First-principles data

K2CaI4 (I4/mmm) | r2SCAN | calculated electronic band gap: 3.98 eV
K2AgFeF6 (Fm-3m) | HSE06 | calculated electronic band gap: 3.30 eV
K2Cu(SeO3)2 (C2/m) | HSE06 | calculated electronic band gap: 4.04 eV
InGaTe2 (Cm) | HSE06+D3 | calculated electronic band gap: 1.34 eV
Sr2PtH4 (I4/mmm) | rSCAN | calculated electronic band gap: 1.27 eV
KAsTe2 (R3m) | PBEsol | calculated electronic band gap: 0.71 eV
SmNiBN (P4/nmm) | r2SCAN (remark: 4f levels left out) | calculated electronic band gap: 0.00 eV
Nb2IrCu (P4/mmm) | HSE06 | calculated electronic band gap: 0.00 eV